{"formula": "CoO4Sb2", "sg": "P4_2/m", "case": "(1 0 0) slab, terminated by SbO2 (out of Sb2O2) over Sb, O, O, 2 Co, O, O, Sb, SbO2, Sb2O2 and O, from the bulk band edges", "xc": "r2SCAN+U", "surface electron affinity [eV]": 4.08}
{"formula": "sodium gallium oxide (Na8Ga2O7)", "sg": "P2_1/c", "case": "N at the O position, site 4e at 0.4 0.7 0.72", "xc": "HSE06 hybrid DFT", "transition level above valence band (0/-1) [eV]": 2.46, "transition level below conduction band (0/-1) [eV]": 1.52}
{"formula": "ordered MgGa0.5Al1.5O4", "sg": "R3m", "xc": "SevenNet-l3i5 (machine-learned potential)", "volume [Å³/atom]": 9.9}
{"formula": "zinc cobalt fluoride (ZnCoF6)", "sg": "R-3", "case": "(01-12) slab, terminated by F over 2 F", "xc": "r2SCAN+U", "surface energy [J/m2]": 0.37}
{"formula": "lanthanum rhodium platinum arsenide (La2Rh3PtAs4)", "sg": "P-4m2", "xc": "r2SCAN meta-GGA", "states at the Fermi level per eV per atom of its element (La 5d)": 0.42, "states at the Fermi level per eV per atom of its element (La 4f)": 0.10, "states at the Fermi level per eV per atom of its element (Rh 4d)": 0.70, "states at the Fermi level per eV per atom of its element (Pt 5d)": 0.67, "states at the Fermi level per eV per atom of its element (As 4s)": 0.052, "states at the Fermi level per eV per atom of its element (As 4p)": 0.34}
{"formula": "Mo2S2Se4W", "sg": "P3m1", "xc": "r2SCAN+rVV10 shifted to the HSE06 gap", "calculated onset above band gap [eV]": 0.74, "onset of direct absorption at 10 per μm [eV]": 2.07, "efficiency of an ideal solar cell 0.5 μm thick by direct absorption [%]": 13.7}
{"formula": "lanthanum rhodium oxide (La4RhO7)", "sg": "C2/m", "xc": "r2SCAN meta-GGA", "remark": "may be too low, without LO-TO splitting", "highest phonon frequency [cm-1]": 586}
{"formula": "In3PAsSb", "sg": "P3m1", "xc": "DFT (PBEsol)", "volume [Å³/atom]": 29.3}
{"formula": "Ti2CuAu", "sg": "P4mm", "xc": "r2SCAN meta-GGA", "absorption of a small sphere in water (400 to 700 nm) [μm²/μm³]": 13, "absorption of a small sphere in water (700 to 1350 nm) [μm²/μm³]": 4.0}
{"formula": "potassium iridium hydride (K3Ir2H9)", "sg": "P6_3/mmc", "xc": "r2SCAN meta-GGA", "electron mass (in the ab plane) [m_e]": 1.6, "electron mass (along c) [m_e]": 0.72}
{"formula": "Li2Pd3B", "sg": "P4332", "xc": "r2SCAN meta-GGA", "density [g/cm³]": 7.36}
{"formula": "lanthanum yttrium lutetium oxide (La2YLu3O9)", "sg": "P3m1", "xc": "DFT (PBEsol)", "static dielectric constant": 22.4}